DFT results

PET-OMat-S (machine-learned potential) predicts that In4GaAs2Sb3 (R3m, rhombohedral) has a ΔHf of -0.1 eV per atom.
PBE+D3 gives RbFeMo2O8 (P-3m1) (remark: D3 may have made this false) a ΔHf of -1.9 eV per atom.